First-principles data

compound & space group & system & functional & remark & result \\
\hline
YFe2Ge2 & I4/mmm & +0.75% biaxial strain in the (001) plane & PBEsol & - & density of electronic states g(E) within roughly 0.2 eV on either side of the Fermi level 0.966 states/eV per atom; spin polarization around the Fermi energy -43.11 %; highest spin moment of any atom 0.423 μB; orbital magnetic moment of the most magnetic element 0.012 μB; E(ε) − E(0) 0.856 meV atom⁻¹; mean biaxial stress (tension positive) 0.970 GPa \\
Ga2NP & R3m & -2% uniaxial strain along [1-100] & HSE06 & - & density of electronic states g(E) within roughly 0.2 eV on either side of the Fermi level 0.037 states/eV per atom \\
WRh & Pmma & +2.4% biaxial strain in the (010) plane & MN15-L & - & density of electronic states g(E) within roughly 0.2 eV on either side of the Fermi level 0.767 states/eV per atom; average band velocity magnitude at EF 5.224 10⁵ m/s \\
Hf8NiPd & P4/mmm & +2% uniaxial strain along [110], other dimensions held & PBEsol & - & density of electronic states g(E) within roughly 0.2 eV on either side of the Fermi level 1.028 states/eV per atom; E(ε) − E(0) 3.703 meV atom⁻¹; tension-positive uniaxial stress 3.434 GPa \\
ScSi2 & Cmcm & +4.5% shear strain between [010] and [100] & HSE06 & - & density of electronic states g(E) within roughly 0.2 eV on either side of the Fermi level 0.298 states/eV per atom; E(ε) − E(0) 9.536 meV atom⁻¹; shear stress 4.000 GPa \\
SnIrSSe3 & Pm & - & HSE06 & - & density of electronic states g(E) within roughly 0.2 eV on either side of the Fermi level 0.307 states/eV per atom \\
ScNb2Zn6 & P6/mmm & - & HSE06 & - & density of electronic states g(E) within roughly 0.2 eV on either side of the Fermi level 0.443 states/eV per atom \\
MnAl & Pm-3m & (110) surface, 18.5 Å film & HSE12s & - & density of electronic states g(E) within roughly 0.2 eV on either side of the Fermi level 0.256 states/eV per atom; spin polarization around the Fermi energy -45.57 %; highest spin moment of any atom 4.325 μB \\
TaNbTiSi6 & P2 & - & rev-vdW-DF2 & - & density of electronic states g(E) within roughly 0.2 eV on either side of the Fermi level 0.251 states/eV per atom \\
TiWAs2 & Pmc21 & - & HSE06 & - & density of electronic states g(E) within roughly 0.2 eV on either side of the Fermi level 0.269 states/eV per atom \\
IrO2 & P42/mnm & -1.2% biaxial strain in the (110) plane & r2SCAN & - & density of electronic states g(E) within roughly 0.2 eV on either side of the Fermi level 0.465 states/eV per atom; isotropically averaged Drude plasma energy 3.927 eV; orientation-averaged ρλ product 12.01 10⁻¹⁶ Ω m²; E(ε) − E(0) 7.290 meV atom⁻¹; mean biaxial stress (tension positive) -9.355 GPa \\
Cr3Co & - & (001)-cut slab, about 8 Å thick ({110} on the underlying cubic axes), with Cu for the outermost Co & r2SCAN & doubtful & density of electronic states g(E) within roughly 0.2 eV on either side of the Fermi level 0.764 states/eV per atom; spin polarization around the Fermi energy 26.15 %; highest spin moment of any atom 2.981 μB \\
Mg5Ag3 & Cmmm & - & PBEsol & - & density of electronic states g(E) within roughly 0.2 eV on either side of the Fermi level 0.281 states/eV per atom \\
Nb2CSi & Pmm2 & on the lattice of W2CSi & HSE06 & - & density of electronic states g(E) within roughly 0.2 eV on either side of the Fermi level 0.503 states/eV per atom; average band velocity magnitude at EF 3.672 10⁵ m/s \\
Au5AgZn & P4/mmm & - & LDA & - & density of electronic states g(E) within roughly 0.2 eV on either side of the Fermi level 0.267 states/eV per atom \\
Ti2CuNi3Al2 & P-4m2 & - & r2SCAN+rVV10 & - & density of electronic states g(E) within roughly 0.2 eV on either side of the Fermi level 0.675 states/eV per atom \\